Calculations on CoWP (P6̄2m, no. 189) with DFT (r2SCAN) yield an interband ε_2 at 3 eV of 18 and an interband ε_2 at 5 eV of 12.
With DFT (r2SCAN), we obtain for Ni₂SrSi₂N (I4/mmm, no. 139) an interband ε_2 at 0.5 eV of 35, an interband ε_2 at 0.75 eV of 34, an interband ε_2 at 1 eV of 38, an interband ε_2 at 1.25 eV of 16, an interband ε_2 at 1.5 eV of 8.3 and an interband ε_2 at 2 eV of 6.2.
Calculations on Zn₇Ag₃Cu₂ (P2/m, no. 10) with DFT (r2SCAN) yield an interband ε_2 at 0.5 eV of 82, an interband ε_2 at 0.75 eV of 48, an interband ε_2 at 1 eV of 43, an interband ε_2 at 1.25 eV of 31, an interband ε_2 at 1.5 eV of 32 and an interband ε_2 at 2 eV of 19.
Calculations on AlIn₂Pt₃Zr₃ (Amm2, no. 38) with DFT (r2SCAN) yield an interband ε_2 at 0.5 eV of 8.6, an interband ε_2 at 0.75 eV of 17, an interband ε_2 at 1 eV of 27, an interband ε_2 at 1.25 eV of 26, an interband ε_2 at 1.5 eV of 24 and an interband ε_2 at 2 eV of 31.
Calculations on Zn₄Au₃Ni₂ (C2/m, no. 12) with DFT (r2SCAN) yield an interband ε_2 at 0.5 eV of 38, an interband ε_2 at 0.75 eV of 25, an interband ε_2 at 1 eV of 20, an interband ε_2 at 1.25 eV of 22, an interband ε_2 at 1.5 eV of 23 and an interband ε_2 at 2 eV of 15.
With DFT (r2SCAN), we obtain for SnZn₃Ca₂ (Fmmm, no. 69) an interband ε_2 at 3 eV of 9.0 and an interband ε_2 at 5 eV of 5.0.
Calculations on BeIr₅Mg₂B₂ (P4/mbm, no. 127) with DFT (r2SCAN) yield an interband ε_2 at 0.5 eV of 56, an interband ε_2 at 0.75 eV of 35, an interband ε_2 at 1 eV of 20, an interband ε_2 at 1.25 eV of 12, an interband ε_2 at 1.5 eV of 13 and an interband ε_2 at 2 eV of 11.
Calculations on Rh₄La₂Ge₃As (P4̄m2, no. 115) with DFT (r2SCAN) yield an interband ε_2 at 0.5 eV of 58, an interband ε_2 at 0.75 eV of 41, an interband ε_2 at 1 eV of 35, an interband ε_2 at 1.25 eV of 31, an interband ε_2 at 1.5 eV of 19 and an interband ε_2 at 2 eV of 12.
Calculations on AgMgScY (F4̄3m, no. 216) with DFT (r2SCAN) yield an interband ε_2 at 0.5 eV of 43, an interband ε_2 at 0.75 eV of 26, an interband ε_2 at 1 eV of 18, an interband ε_2 at 1.25 eV of 18, an interband ε_2 at 1.5 eV of 15 and an interband ε_2 at 2 eV of 8.7.
Calculations on Zn₂PtPdLa (Imm2, no. 44) with DFT (r2SCAN) yield an interband ε_2 at 0.5 eV of 84, an interband ε_2 at 0.75 eV of 75, an interband ε_2 at 1 eV of 56, an interband ε_2 at 1.25 eV of 27, an interband ε_2 at 1.5 eV of 17 and an interband ε_2 at 2 eV of 14.
Calculations on FeCr₂B₂ (Immm, no. 71) with DFT (r2SCAN) yield an interband ε_2 at 3 eV of 20 and an interband ε_2 at 5 eV of 10.
With DFT (r2SCAN), we obtain for Cu₄SrSi (Cmmm, no. 65) an interband ε_2 at 0.5 eV of 48, an interband ε_2 at 0.75 eV of 43, an interband ε_2 at 1 eV of 28, an interband ε_2 at 1.25 eV of 18, an interband ε_2 at 1.5 eV of 12 and an interband ε_2 at 2 eV of 9.4.